DFT results

Compound, Space group, Theory, Result
tetragonal Co-Ni-Ga compound CoNi2Ga, No. 123, TM, volume of the conventional unit cell (Z = 1) 44.56 Å³; volume per atom 11.14 Å³
trigonal VSiGe, No. 153, LAK, unit-cell volume (Z = 3) 123.4 Å³
trigonal Ta3TiC2Ge2, No. 156, PET-OMat-S (machine-learned potential), unit cell volume 112.2 Å³; number of atoms in the cell 8
rhombohedral praseodymium bismuth oxide Pr3BiO6, No. 148, r²SCAN, "unit cell volume (hexagonal axes, 60 atoms) 1062 Å³; volume per atom 17.70 Å³"
orthorhombic Cd2HgS2Te, No. 44, Stillinger-Weber (force field), cell volume (Z = 2) 330.5 Å³
B20 FeSi, -, GGA-PBEsol, volume of the conventional unit cell 85.54 Å³; number of formula units Z 4; volume per atom 10.69 Å³
orthorhombic strontium lead telluride Sr3PbTe4, No. 47, r²SCAN, conventional cell volume 297.0 Å³; number of atoms in the cell 8
orthorhombic Co-Cu-Ag compound Co2CuAg, No. 25, LDA, volume of the unit cell 47.68 Å³; number of atoms in the cell 4; volume per atom 11.92 Å³
rhombohedral Pb2Zn2S3Te, No. 160, r²SCAN, unit cell volume (hexagonal axes) 669.9 Å³; number of formula units Z 3
orthorhombic potassium aluminum oxide KAlO2, No. 33, MACE-MPA-0+D3(BJ) (machine-learned potential), cell volume 235.9 Å³; number of atoms in the cell 16
Pt5Ru, Cmmm, BEEF-vdW, unit-cell volume 186.9 Å³; number of formula units Z 2
trigonal GaAl2PN2, No. 156, PET-OMAD-S (machine-learned potential), conventional cell volume 79.91 Å³; number of formula units Z 1; volume per atom 13.32 Å³
orthorhombic HgSTe4, No. 59, MACE-MPA-0 (machine-learned potential), unit cell volume 379.4 Å³; number of formula units Z 2
SrIr2Ge2, Fmmm, LDA, conventional cell volume (20 atoms) 363.4 Å³
orthorhombic SrZrSe2S, No. 62, r2SCAN+rVV10, unit cell volume 497.4 Å³; number of formula units Z 4; volume per atom 24.87 Å³
8H-ZnS, -, LDA, cell volume V 296.9 Å³; number of formula units Z 8
monoclinic Ba2BiSbO6, -, GGA-PBEsol, unit cell volume 311.1 Å³; number of atoms in the cell 20; volume per atom 15.55 Å³
Fe3Ge, Fm-3m, r²SCAN, cell volume 190.4 Å³; number of atoms in the cell 16
tetragonal La-Ag-Mg-Ga compound LaAgMgGa4, No. 123, r2SCAN+rVV10, cell volume 146.6 Å³; number of atoms in the cell 7
cubic americium oxide AmO2, No. 225, r²SCAN, cell volume 155.2 Å³; number of atoms in the cell 12
Y2Pd4AlSn, P-3m1, r²SCAN, cell volume 155.9 Å³; number of atoms in the cell 8
orthorhombic tantalum indium fluoride TaInF5, No. 71, LDA, conventional cell volume 251.9 Å³; number of formula units Z 2
hexagonal tungsten ruthenium carbide W6RuC7, No. 194, r²SCAN, volume of the conventional unit cell (28 atoms) 289.2 Å³
zinc-blende AgBr, -, GFN1-xTB (tight binding), volume of the conventional unit cell 253.0 Å³; number of atoms in the cell 8